First-principles data

At the r2SCAN meta-GGA level, ScRhZn₁₁ (C2/m) shows a reflectivity (450 nm) of 54 %, a reflectivity (550 nm) of 55 %, a reflectivity (633 nm) of 60 % and a reflectivity (650 nm) of 61 %.
According to r2SCAN meta-GGA, Sc₃MoRu₄ (R-3m) has a maximum ρλ over the transport axes of 16.7 ×10⁻¹⁶ Ω m².
According to r2SCAN meta-GGA, SrNi₃ (Cmcm) has a maximum spin moment within an atomic sphere of 0.54 μB.
According to mBEEF, Ag₄Si₂TeSSe₄ (Cm) (1 + 1 superlattice) has a median of the optical transition energies of 4.917 eV.
At the DFT (PBEsol) level, RbTlZn2Bi2 (P-3m1) shows a bulk elastic modulus of 26 GPa.
At the r2SCAN meta-GGA level, Na3IrCl6 (P21/c) shows an average QTAIM atomic volume of Na of 9.5 Å^3, an average QTAIM atomic volume of Ir of 15.0 Å^3 and an average QTAIM atomic volume of Cl of 29.8 Å^3.
At the r2SCAN meta-GGA level, Na3Cr3VSe8 (R-3m) shows a ΔH_f of -1.0 eV/atom.
At the r2SCAN meta-GGA level, Pr2Ni5B4 (C2/m) shows an elastic tensor component C11 of 294 GPa, an elastic tensor component C12 of 115 GPa, an elastic tensor component C13 of 93.1 GPa, an elastic tensor component C22 of 237 GPa, an elastic tensor component C23 of 96.6 GPa and an elastic tensor component C33 of 256 GPa.
According to r2SCAN shifted to the HSE06 gap, Gd₂HfO₅ (C2/c) has a long-wavelength refractive index of 1.97, a clamped-ion dielectric permittivity ε(∞) of 3.90, a real part of the complex refractive index at 589 nm of 2.01, a long-wavelength Δn of 0.059, an optical anisotropy Δn (589 nm) of 0.062 and an Abbe number of 44.
At the DFT (PBEsol) level, MgCu2-type ScFe₂ shows an electron-phonon mass enhancement parameter λ of minority-spin carriers of 0.25 and a transport e-ph coupling strength of minority-spin electrons of 0.24.
According to r2SCAN meta-GGA, the (20-1) surface plane of Ca₃Zn₂Al₄ (C2/m) (terminated by a half-occupied layer of Ca, with Zn beneath) has an outward shift δz of outer Ca atoms with respect to mid-slab of 0.11 angstrom.
According to HSE06 hybrid DFT, the complex formed by boron incorporated on the beryllium sublattice and boron incorporated on the beryllium sublattice in wurtzite beryllia (P6₃mc) (remark: the host may rearrange around B_Be–B_Be(-4); B_Be–B_Be(-4) may not be converged; B_Be–B_Be(-6) has rearranged away from the named sites; some electrons of B_Be–B_Be(-6) may be the host's own; B_Be–B_Be(-6) may not be converged) has a (-6/-4) CTL above the VBM of 8.98 eV and a (-6/-4) CTL below the CBM of 0.60 eV.